LiTl2AuF6 (space group #139)
functional: HSE06
magnetic moment: 0.00 μB/formula unit

Fe2SbBr8 (space group #12)
functional: r²SCAN+U+rVV10
total spin moment: 0.00 μB per formula unit

Mn6GaGe (space group #123)
functional: PBEsol
net moment: 10.63 μB per formula unit

Ca3Ni4Ga4 (space group #217)
functional: PBE
magnetic moment: 0.00 μB per formula unit

CaThPt2Sb2 (space group #115)
functional: optB86b-vdW
net magnetic moment: 0.00 μB/formula unit

SrMnF6 (space group R-3m)
functional: AM05
remark: other calculations of this phase find no net moment
magnetic moment: 3.00 μB per formula unit

monoclinic BaBiO3 (space group #12)
functional: r2SCAN
magnetic moment per formula unit: 0.00 μB

Na2La2AlV2O10 (space group #139)
functional: r2SCAN
magnetic moment per formula unit: 0.00 μB

RhCo (space group #65)
functional: LDA
remark: another spin order may be lower
magnetic moment per formula unit: 1.97 μB

Ca2MnGaF9 (space group P21)
functional: r2SCAN
remark: another spin order may be lower
total magnetic moment per formula unit: 5.00 μB

FePt (space group #12)
functional: vdW-DF2
net moment: 3.20 μB per formula unit

Mo2S3 (space group #11)
functional: r2SCAN
total magnetic moment: 0.17 μB/formula unit

Ba3YNiO6 (space group #167)
functional: r2SCAN
remark: another spin order may be lower
net magnetic moment: 1.00 μB per formula unit

UCuP2 (space group #139)
functional: PBEsol
net magnetic moment: 1.60 μB per formula unit

PbHfO3 (space group #148)
functional: r2SCAN
magnetic moment per formula unit: 0.00 μB

CoCuAl2 (space group P4/mmm)
functional: r2SCAN
total spin moment: 0.00 μB/formula unit

Sr2CoZr2O7 (space group #63)
functional: r²SCAN+U
net magnetic moment per formula unit: 0.00 μB

LaMg2Si2 (space group #123)
functional: r2SCAN
net magnetic moment: 0.00 μB per formula unit

NiPd2Zn (space group #225)
functional: mBEEF
remark: other calculations of this phase find no net moment
net magnetic moment: 0.94 μB/formula unit

Lu2Ni3MnGe4 (space group #115)
functional: MS-PBEl
remark: doubtful; another spin order may be lower
net moment: 2.76 μB per formula unit

CsNaSiO3 (space group #69)
functional: r2SCAN
magnetic moment: 0.00 μB per formula unit

Ba3HgHf4O12 (space group I4/mmm)
functional: HSE06
net moment: 0.00 μB/formula unit

Th3Sb3As (space group #161)
functional: r²SCAN+rVV10
total spin moment: 0.00 μB/formula unit

FePt2Ni (space group #123)
functional: MS2
total magnetic moment: 4.99 μB/formula unit

Co3SeSn2S (space group R3m)
functional: PBEsol
remark: another spin order may be lower
total spin moment per formula unit: 0.91 μB

Ba4LuRe2O12 (space group R-3m)
functional: r2SCAN
total magnetic moment per formula unit: 1.00 μB

FePdPt2Ni4 (space group P-4m2)
functional: PBEsol
remark: another spin order may be lower
net magnetic moment: 6.62 μB per formula unit

Rb2Mn6O13 (space group C2/m)
functional: PBE+U
remark: another spin order may be lower
net magnetic moment: 18.00 μB/formula unit

Pb2I3Br (space group #11)
functional: r²SCAN+rVV10
net moment: 0.00 μB/formula unit

CdCu3O4 (space group #156)
functional: HSE03
remark: another spin order may be lower
magnetic moment per formula unit: 3.00 μB

In3OTe (space group #221)
functional: r²SCAN+rVV10
total spin moment: 0.00 μB/formula unit

WHfMoReSe8 (space group #25)
functional: LDA
net magnetic moment: 0.00 μB per formula unit